Calculated properties

MgSe<sub>2</sub>Zn (Pna2<sub>1</sub>)
functional: DFT-LDA
volume: 23.5 Å^3/atom

Sr7Ca2Al3O12F3 (P1)
functional: r2SCAN meta-GGA
volume: 13.7 Å^3/atom

In<sub>7</sub>Se<sub>10</sub> (R32)
functional: r²SCAN+rVV10
volume: 29.5 Å^3/atom

CaMg2Pt2 (I4/mmm)
functional: r2SCAN meta-GGA
volume: 20.5 Å^3/atom